Computed values

BaPtIn2 (space group Cmcm) / r2SCAN / cell volume (Z = 4) 433.3 Å³ / volume per atom 27.08 Å³
ordered Ge0.5Si0.5 (space group P-6m2) / r2SCAN / cell volume V (4 atoms) 85.32 Å³
Al4As3Sb (space group Pmm2) / LDA / cell volume V 189.9 Å³ / number of formula units Z 1 / volume per atom 23.74 Å³
Al2Ga2N2AsSb (space group Pmm2) / mBEEF / volume of the conventional unit cell (Z = 1) 144.7 Å³
Li2HgGeO4 (space group I-42m) / HSE06 / volume of the conventional unit cell 189.6 Å³ / number of atoms in the cell 16
GaAlSe3 (space group Cc) / HSE06 / conventional cell volume (Z = 4) 506.3 Å³ / volume per atom 25.32 Å³
TiFeAs (space group Pnma) / r2SCAN / cell volume V (12 atoms) 169.6 Å³
La2YIn3SeS5 (space group Cm) / HSE06 / volume of the unit cell (24 atoms) 681.6 Å³
YLiSSe (space group Cmm2) / HSE06 / cell volume V (16 atoms) 359.6 Å³
BaCd2SbAs (space group P3m1) / r2SCAN+rVV10 / unit cell volume 148.3 Å³ / number of formula units Z 1
MgAg2SnS4 (space group I-42m) / PBEsol / volume of the unit cell (16 atoms) 371.5 Å³
Rh2Si3Bi (space group R-3m) / r2SCAN / unit cell volume (hexagonal axes) 324.2 Å³ / number of formula units Z 3
CuAu-type copper indium diselenide / vdW-DF2 / unit cell volume 114.5 Å³ / number of atoms in the cell 4
In5P2Sb3 (space group Immm) / PBEsol / unit cell volume 490.2 Å³ / number of formula units Z 2 / volume per atom 24.51 Å³
Co6HfTiNbSi6 (space group Fmm2) / PBEsol / unit cell volume 758.5 Å³ / number of formula units Z 4
InAl5P6 (space group Cm) / PBE / unit-cell volume 520.4 Å³ / number of atoms in the cell 24